{"compound": "SrCaMnP₂", "space_group": "Cc", "method": "r²SCAN", "largest altermagnetic splitting [eV]": 0.24, "mean altermagnetic splitting [eV]": 0.035, "lead of the best altermagnetic order over the best other [meV per magnetic atom]": 31.0}
{"compound": "CrF3", "space_group": "R-3c", "method": "r2SCAN+U", "largest altermagnetic splitting [eV]": 0.08, "mean altermagnetic splitting [eV]": 0.015, "lead of the best altermagnetic order over the best other [meV per magnetic atom]": 2.7}